{"formula": "C14H10ClN3Pt", "sg": "C2/c", "xc": "r2SCAN+rVV10", "electron mass (at 18° from c) [m_e]": 3.5, "electron mass (at 18° from the normal to the bc plane) [m_e]": 5.4, "electron mass (along b) [m_e]": 5.9}
{"formula": "Al3FeSc3Ge2", "sg": "P-62m", "xc": "r²SCAN", "bulk modulus [GPa]": 103}
{"formula": "Al4GaAs5", "sg": "I-4", "xc": "HSE", "theoretical band gap [eV]": 2.11}
{"formula": "Pd3RhTi8", "sg": "P4/mmm", "xc": "r²SCAN", "mean Bader charge (Rh) [e]": -1.62, "mean Bader charge (Pd) [e]": -1.48}
{"formula": "WSi", "sg": "P213", "xc": "r²SCAN", "centre of the filled W d states [eV]": -3.21}
{"formula": "C16H13ClOS", "sg": "Cc", "xc": "r2SCAN+rVV10", "electron mass (along c) [m_e]": 4.0, "electron mass (along b) [m_e]": 4.3}
{"formula": "Hf2TiIn", "sg": "P4/mmm", "xc": "r²SCAN", "unscreened plasma energy of free electrons [eV]": 2.66, "lowest plasmon [eV]": 14.46, "plasmonic quality −ε1/ε2 at 633 nm": 0.08, "sunlight absorbed by an opaque piece [%]": 40, "daylight through a 10 nm film [%]": 23, "mean interband ε2 from 800 to 2500 nm": 48}
{"formula": "NbZn13", "sg": "C2/m", "xc": "r²SCAN", "field gradient Vzz (Nb) [×10²¹ V/m²]": -5.82, "field gradient's asymmetry (Nb)": 0.70, "quadrupole coupling size (Nb) [MHz]": 45.0, "highest NQR line (Nb) [MHz]": 7.20}
{"formula": "RhNiAg2F8", "sg": "P2/m", "case": "at 300 K", "xc": "r2SCAN+U", "lattice thermal conductivity (a) [W/(m K)]": 1.1, "lattice thermal conductivity (b) [W/(m K)]": 2.5, "lattice thermal conductivity (c) [W/(m K)]": 1.4}
{"formula": "Mg3Sr2Ba", "sg": "P4/mmm", "xc": "r²SCAN", "mean Bader basin volume (Ba) [Å³]": 36.2, "mean Bader basin volume (Sr) [Å³]": 26.0, "mean Bader basin volume (Mg) [Å³]": 47.7}
{"formula": "Zr2As", "sg": "Pnma", "xc": "r²SCAN", "colour CIELAB (L*)": 75, "colour CIELAB (a*)": 2, "colour CIELAB (b*)": 4, "colour CIELAB (C*)": 4}
{"formula": "ZnRuSc2", "sg": "Fm-3m", "xc": "r²SCAN", "mean Bader charge (Sc) [e]": 1.48, "mean Bader charge (Ru) [e]": -2.03, "mean Bader charge (Zn) [e]": -0.94}
{"formula": "kesterite Cu2ZnSnSe4", "sg": "I-4", "xc": "r²SCAN", "energy above hull [meV/atom]": 6, "cohesive energy [eV/atom]": 3.30, "density [g/cm³]": 5.63, "formation energy with spin-orbit coupling [eV/atom]": -0.472, "lab value": "density 5.657 g/cm³ (tetragonal, single crystal, grown by chemical transport, X-ray density), formation enthalpy -391.91 kJ/mol, or -0.50773 eV/atom (298 K, calorimetry from elements)"}
{"formula": "MnCo4Al5", "sg": "P4/mmm", "case": "(101) surface, ending in CoAl over CoAl and MnAl", "xc": "r²SCAN", "tensile surface stress averaged over directions [N/m]": 1.7}
{"formula": "amorphous (Al2O3)0.626(SiO2)0.374", "xc": "r2SCAN+rVV10", "remark": "a learned potential made the glass", "mean Born charge (Al) [e]": 2.76, "mean Born charge (O) [e]": -1.77, "mean Born charge (Si) [e]": 3.13}
{"formula": "C4H7N3O2S", "sg": "P2/c", "xc": "r2SCAN+rVV10", "nearest neighbours (H–N) [Å]": 1.02, "nearest neighbours (C–H) [Å]": 1.08, "nearest neighbours (C–O) [Å]": 1.26, "nearest neighbours (C–N) [Å]": 1.35, "nearest neighbours (C–S) [Å]": 1.69}